{"compound": "CNTi₂", "space_group": "R-3m, no. 166", "method": "GFN1-xTB (tight binding)", "volume of the conventional unit cell (hexagonal axes, 12 atoms) [Å³]": 114.3}
{"compound": "Cu₄K₃Te₄", "space_group": "P6₃/mmc, no. 194", "method": "HSE06+D3", "volume of the conventional unit cell (Z = 2) [Å³]": 632.9}
{"compound": "rock-salt SnTe", "space_group": "Fm-3m", "method": "PBE", "volume of the conventional unit cell (Z = 4) [Å³]": 261.4, "volume per atom [Å³]": 32.67}
{"compound": "cubic perovskite CaFeO₃", "method": "HSE06", "volume of the conventional unit cell [Å³]": 53.46, "number of atoms in the cell": 5, "volume per atom [Å³]": 10.69}
{"compound": "Al₃Ti₄V", "space_group": "I4/mmm, no. 139", "method": "HSE06", "volume of the conventional unit cell [Å³]": 249.7, "number of atoms in the cell": 16, "volume per atom [Å³]": 15.60}
{"compound": "GaPd₂SbTi₂", "space_group": "Pmm2, no. 25", "method": "PET-OMat-S (machine-learned potential)", "volume of the conventional unit cell (Z = 1) [Å³]": 113.1, "volume per atom [Å³]": 18.85}
{"compound": "In3B5As8", "space_group": "Pm", "method": "PET-MAD-S 1.6 (machine-learned potential)", "volume of the conventional unit cell [Å³]": 315.7, "number of formula units Z": 1}
{"compound": "TiV3In2Ge2", "space_group": "P3m1", "method": "BEEF-vdW", "volume of the conventional unit cell (Z = 1) [Å³]": 145.2, "volume per atom [Å³]": 18.15}
{"compound": "BrHS", "space_group": "P2₁, no. 4", "method": "rev-vdW-DF2", "volume of the conventional unit cell (6 atoms) [Å³]": 119.0, "volume per atom [Å³]": 19.83}
{"compound": "As₂Ru₃", "space_group": "P-3m1, no. 164", "method": "MACE-MPA-0 (machine-learned potential)", "volume of the conventional unit cell (5 atoms) [Å³]": 77.55}
{"compound": "CaGa₂Li₃", "space_group": "Cmcm, no. 63", "method": "r2SCAN", "volume of the conventional unit cell [Å³]": 470.9, "number of formula units Z": 4}
{"compound": "GaNi₃Sc₃", "space_group": "Cmcm, no. 63", "method": "r2SCAN", "volume of the conventional unit cell [Å³]": 448.6, "number of atoms in the cell": 28}
{"compound": "Cd₃Hg₃Se₅Te", "space_group": "P3m1, no. 156", "method": "AM05", "volume of the conventional unit cell (Z = 1) [Å³]": 358.5, "volume per atom [Å³]": 29.88}
{"compound": "B2 CoGa", "method": "r2SCAN", "volume of the conventional unit cell [Å³]": 23.00, "number of atoms in the cell": 2}
{"compound": "Al3GaP4", "space_group": "P-43m", "method": "PBEsol", "volume of the conventional unit cell [Å³]": 163.1, "number of formula units Z": 1}
{"compound": "CeNbO₄", "space_group": "I4₁/a, no. 88", "method": "r2SCAN", "volume of the conventional unit cell (Z = 4) [Å³]": 331.2, "volume per atom [Å³]": 13.80}
{"compound": "CuP₂Zr₆", "space_group": "P-62m, no. 189", "method": "r2SCAN", "volume of the conventional unit cell [Å³]": 170.3, "number of atoms in the cell": 9}
{"compound": "Cd₂SSe₃Sn", "space_group": "Cm, no. 8", "method": "PBEsol", "volume of the conventional unit cell [Å³]": 391.5, "number of formula units Z": 2}
{"compound": "NiSi₄Ti₃", "space_group": "Pm, no. 6", "method": "LDA", "volume of the conventional unit cell [Å³]": 108.0, "number of formula units Z": 1}
{"compound": "CaCl₄CuNa", "space_group": "Pnma, no. 62", "method": "r2SCAN", "volume of the conventional unit cell [Å³]": 679.0, "number of atoms in the cell": 28}
{"compound": "C₄H₁₂BKO₁₂Sr", "space_group": "P1, no. 1", "method": "r2SCAN+rVV10", "volume of the conventional unit cell [Å³]": 281.5, "number of atoms in the cell": 31, "volume per atom [Å³]": 9.080}
{"compound": "Cu₂GeMg₂Zn", "space_group": "C2/m, no. 12", "method": "r2SCAN", "volume of the conventional unit cell (Z = 2) [Å³]": 182.0, "volume per atom [Å³]": 15.17}
{"compound": "WMo4Ge10", "space_group": "Fmmm", "method": "SevenNet-l3i5 (machine-learned potential)", "volume of the conventional unit cell [Å³]": 925.0, "number of atoms in the cell": 60}
{"compound": "PoTeY₂", "space_group": "P4/mmm, no. 123", "method": "PET-MAD-S 1.6 (machine-learned potential)", "volume of the conventional unit cell [Å³]": 121.6, "number of formula units Z": 1}
{"compound": "MoO₆Y₃", "space_group": "R-3, no. 148", "method": "CHGNet 0.3.0 (machine-learned potential)", "volume of the conventional unit cell (hexagonal axes, Z = 6) [Å³]": 877.9, "volume per atom [Å³]": 14.63}
{"compound": "WC-type CTa", "space_group": "P-6m2, no. 187", "method": "revPBE", "volume of the conventional unit cell (2 atoms) [Å³]": 23.44}
{"compound": "Ca₂O₇Ta₂", "space_group": "C2, no. 5", "method": "LDA", "volume of the conventional unit cell (Z = 28) [Å³]": 3822}
{"compound": "Ge₂Si₂TaTi", "space_group": "F222, no. 22", "method": "PET-OMAD-S (machine-learned potential)", "volume of the conventional unit cell (Z = 4) [Å³]": 357.1}
{"compound": "CO₃Tl₂", "space_group": "C2/m, no. 12", "method": "r2SCAN+rVV10", "volume of the conventional unit cell [Å³]": 409.6, "number of atoms in the cell": 24}
{"compound": "I₆PtTe₂", "space_group": "P-1, no. 2", "method": "r2SCAN+rVV10", "volume of the conventional unit cell (Z = 2) [Å³]": 680.0}
{"compound": "As₃Sr", "space_group": "C2/m, no. 12", "method": "MACE-MPA-0 (machine-learned potential)", "volume of the conventional unit cell [Å³]": 420.6, "number of atoms in the cell": 16}
{"compound": "TiVSn2O8", "space_group": "Immm", "method": "PET-OMat-S+D3(BJ) (machine-learned potential)", "volume of the conventional unit cell (24 atoms) [Å³]": 272.8}